{"compound": "Sc3AsTe2", "space_group": "R-3m, rhombohedral", "method": "r²SCAN", "total magnetic moment per formula unit [μB]": 0.00}
{"compound": "KNbO2", "space_group": "P-6m2", "method": "r²SCAN", "total magnetic moment per formula unit [μB]": 0.00}
{"compound": "NiAs-type MgS", "method": "HSEsol", "total magnetic moment per formula unit [μB]": 0.00}
{"compound": "Ca2Mo3O8", "space_group": "P-1", "method": "r2SCAN+U", "remark": "the magnetic order is undecided", "total magnetic moment per formula unit [μB]": 2.00}
{"compound": "ZnBe3Se4", "space_group": "P-4m2, tetragonal", "method": "r2SCAN+rVV10", "total magnetic moment per formula unit [μB]": 0.00}
{"compound": "CuMnCrO4", "space_group": "Imma, orthorhombic", "method": "r2SCAN+rVV10", "total magnetic moment per formula unit [μB]": 0.00}
{"compound": "CeRhPb", "space_group": "P-62m, hexagonal", "method": "r²SCAN", "total magnetic moment per formula unit [μB]": 0.00}
{"compound": "IrCo4Ni", "space_group": "P3m1", "method": "PBEsol", "remark": "another spin order may be lower", "total magnetic moment per formula unit [μB]": 7.48}
{"compound": "Sr3Zn2Sc2As2O5", "space_group": "I4/mmm, tetragonal", "method": "r²SCAN", "total magnetic moment per formula unit [μB]": 0.00}
{"compound": "paramontroseite VO2", "space_group": "Pnma", "method": "LDA", "total magnetic moment per formula unit [μB]": 1.00}
{"compound": "FeCrO4F", "space_group": "C2/c, monoclinic", "method": "r2SCAN+U", "total magnetic moment per formula unit [μB]": 0.00}
{"compound": "SnSi4", "space_group": "I41/a", "method": "r2SCAN+rVV10", "total magnetic moment per formula unit [μB]": 0.00}